| Compound | Symmetry | Method | Result |
|---|---|---|---|
| scandium selenide (Sc3Se) | #63 | DFT (r2SCAN) | unit cell volume 340.8 Å³; number of atoms in the cell 16 |
| Ca-Cd compound CaCd2 | #74 | DFT (r2SCAN) | volume of the conventional unit cell 312.2 Å³; number of atoms in the cell 12 |
| Ga2Cr3O8 | C2/m | r2SCAN+U | unit cell volume 283.7 Å³; number of formula units Z 2; volume per atom 10.91 Å³ |
| CsNa2AsO4 | I-42m | r2SCAN+rVV10 | volume of the unit cell 262.9 Å³; number of formula units Z 2 |